When cubic Ga16Ir7Sc6 (Fm-3m) is calculated with DFT (r2SCAN), the number of 4p electrons per gallium atom in filled states is 2.2 and the Ga 4p-band center vs. E_F (occupied states) is -4.07 eV. We ran DFT (r2SCAN) on rhombohedral Ga2Al3P2Bi3 (R3m) (in the Ga2Al3P2Sb3 lattice) and found that its average nearest-neighbor distance is 2.475 Å and its Bi-site bond length averaged over the 4 nearest neighbours is 2.632 Å. When a-Ni-Al-Ta (29 at.% Al and 8 at.% Ta, balance Ni) is calculated with DFT (r2SCAN) (remark: a learned potential made the glass; some cells are partly ordered), the isochoric specific heat capacity from harmonic phonons at 500 K is 0.405 J/g·K and the isochoric specific heat capacity from harmonic phonons at 600 K is 0.410 J/g·K. We ran DFT (PBEsol) on Mn on the vanadium site (Mn_V) (site 2 of 2) in rhombohedral V3Ta4C7 (R-3m) (16.7% Mn substitution) and found that its electronic DOS in a window of about ±0.4 eV centered on the Fermi energy is 0.443 states/eV per atom, its spin polarization around the Fermi energy is -4.78 %, its net μ_spin per cell is 1.615 μB and its largest on-site spin moment is 1.702 μB. When hexagonal Sn6Nb6Ca (P6/mmm) (gap: HSE06) is calculated with Meep, on r2SCAN+rVV10, the reticle-induced offset in best focus between two pitches is 10.2 nm and the contrast of the reticle's dense line/space pattern is 91.9 %. We ran r2SCAN+rVV10 on triclinic (C2H6OS)(CH2Cl2) (P-1) and found that its principal component of the electric field gradient at the oxygen site is 16.5 ×10²¹ V/m², its EFG asymmetry (O) is 0.26, its O quadrupolar coupling magnitude is 10.2 MHz, its highest ν_NQR(O) is 3.02 MHz, its principal component of the electric field gradient at the sulfur site is -19.9 ×10²¹ V/m² and its EFG asymmetry (S) is 0.27. We ran DFT (r2SCAN) on monoclinic Sn5Au6 (C2/c) (-0.75% (001) biaxial strain) and found that its electronic DOS in a window of about ±0.4 eV centered on the Fermi energy is 0.355 states/eV per atom, its total energy per atom referenced to zero strain is 0.269 meV/atom and its ⟨σ_∥⟩ (tension positive) is 0.237 GPa. When 2H-VS2 is calculated with r2SCAN+rVV10, the m_n* parallel to the (001) plane is 1.5 m_e. We ran DFT (r2SCAN) on monoclinic InNiLa (C2/m) and found that its real part ε_1 of the complex permittivity for 633 nm light is 1.2 and its optical dielectric constant (imaginary part, 633 nm) is 19. When SnTeSe4 (P2/m) is calculated with HSE06 with spin–orbit coupling, the Seebeck coefficient S (undoped, DOS scattering, 300 K) is -362 μV/K, the Seebeck coefficient S (undoped, DOS scattering, 600 K) is -217 μV/K and the Seebeck coefficient S (undoped, DOS scattering, 900 K) is -164 μV/K. When monoclinic PtS2Cl8 (P2_1/c) is calculated with r2SCAN+rVV10, the energy above hull (E_hull) is 0.0 meV/atom, the E_coh per atom is 2.59 eV per atom, the calculated density is 3.38 g/cm³ and the formation energy E_f calculated with spin–orbit coupling (SOC) is -0.519 eV per atom. We ran hybrid DFT (HSE06) on tetragonal GeVO4 (I4_1md) and found that its theoretical band gap is 2.84 eV. When amorphous Ge31Sb11S58 is calculated with r2SCAN+rVV10 (remark: a learned potential made the glass; this method failed its lab check; its conductivities tend to be low), the Allen-Feldman thermal conductivity at 600 K is 0.218 W m-1 K-1. When rhombohedral Al3NiPt2 (R3m) (-0.5% (11-20) biaxial strain) is calculated with BLYP, the electronic DOS in a window of about ±0.2 eV centered on the Fermi energy is 0.468 states/eV per atom. We ran AMSET without the carriers' screening of phonons (r2SCAN's bands fitted to HSE06's, with spin-orbit coupling) on tetragonal Al2BiSe4 (P4/nnc) and found that its AMSET-calculated electron mobility μ_e at 900 K is 1 cm²/Vs, its maximum n-type power factor at 900 K (AMSET) is 1.1 μW/(cm K²), its n-type Seebeck coefficient S (10¹⁹ cm⁻³, 900 K, AMSET) is -517 μV/K, its ZT at optimal n-type doping (T = 900 K, assumed κ_L) is 0.10, its AMSET-calculated n-type mobility at 900 K along the axis with the second-highest mobility is 1 cm²/Vs and its intrinsic electron–polar-phonon scattering rate at 900 K is 664.5 per ps. When SnSc4Se7 (P-3m1) is calculated with vdW-DF2, the softest optical mode frequency at q = 0 (negative if unstable) is 10.86 cm⁻¹.